DFT (r2SCAN) predicts that Zr2CS MAX phase (P63/mmc) has an electron–phonon coupling constant times mean square phonon energy in r2SCAN of 242 meV² and an ω_log (r2SCAN) of 30.5 meV.